Computed values

rhombohedral intermetallic FePt₃ (space group R-3m)
functional: optB88-vdW
remark: another spin order may be lower
total spin moment: 3.58 μB per formula unit

cubic intermetallic Mo₆CoCu (space group Pm-3)
functional: BLYP
remark: another spin order may be lower
total spin moment: 0.61 μB per formula unit

monoclinic barium zinc fluoride Ba₂ZnF₇ (space group C2/c)
functional: r²SCAN
total spin moment: 1.0 μB per formula unit

TmNi4In (space group F-43m)
functional: r²SCAN
remark: 4f moments left out
total spin moment: 0.00 μB per formula unit

cubic intermetallic Ta₆PdNi₆Ga₁₆ (space group Fm-3m)
functional: GGA-PBE
total spin moment: 0.00 μB per formula unit

tetragonal lutetium cobalt boride LuCo₂B₂ (space group I4/mmm)
functional: r²SCAN
total spin moment: 0.00 μB per formula unit

tetragonal YB₂C (space group P4₂/mbc)
functional: r2SCAN+rVV10
total spin moment: 0.00 μB per formula unit

tetragonal intermetallic Mn₂Mo (space group I4/mmm)
functional: GGA-PBEsol
remark: another spin order may be lower
total spin moment: 2.32 μB per formula unit

orthorhombic magnesium palladium telluride MgPdTe (space group Pnma)
functional: r²SCAN
total spin moment: 0.00 μB per formula unit

monoclinic strontium chromium oxide Sr₂CrO₄ (space group P2₁/c)
functional: r2SCAN+U
total spin moment: 0.00 μB per formula unit

triclinic SeOBrCl (space group P-1)
functional: r2SCAN+D4
total spin moment: 0.00 μB per formula unit

trigonal Cr₄Ge₂O₉Cl₂ (space group P321)
functional: r2SCAN+U+rVV10
total spin moment: 0.00 μB per formula unit

LuCoF5 (space group C2/c)
functional: WC
remark: another spin order may be lower
total spin moment: 3.00 μB per formula unit

cubic magnesium cobalt nickel boride Mg₃Co₈Ni₁₂B₆ (space group Fm-3m)
functional: GGA-PBEsol
remark: the magnetic order is undecided
total spin moment: 7.89 μB per formula unit

tetragonal BeMgSi₂P₄ (space group I-4)
functional: r2SCAN+rVV10
total spin moment: 0.00 μB per formula unit

MnMoTeO6 (space group P21212)
functional: r2SCAN+rVV10
total spin moment: 0.00 μB per formula unit

CdCr2TiO6 (space group R3)
functional: r²SCAN
remark: other calculations of this phase find no net moment
total spin moment: 6.0 μB per formula unit

rhombohedral iron chromium oxide FeCrO₃ (space group R-3)
functional: r²SCAN
total spin moment: 2.0 μB per formula unit

tetragonal cadmium pyrophosphate (space group P4₁2₁2)
functional: r²SCAN
total spin moment: 0.00 μB per formula unit

cubic intermetallic Zr₁₂ZnAl₃ (space group Im-3m)
functional: r²SCAN
total spin moment: 0.00 μB per formula unit

monoclinic titanium selenide Ti₃Se₄ (space group C2/m)
functional: HSE
remark: doubtful; other calculations of this phase find no net moment
total spin moment: 0.94 μB per formula unit

rhombohedral silver manganese oxide Ag₄Mn₃O₈ (space group R-3m)
functional: r2SCAN+U
total spin moment: 0.00 μB per formula unit

MnCoPdCu (space group Pmm2)
functional: DFT-LDA
remark: another spin order may be lower
total spin moment: 5.46 μB per formula unit

Cu2Pd3Te4 (space group Cm)
functional: r2SCAN+rVV10
total spin moment: 0.00 μB per formula unit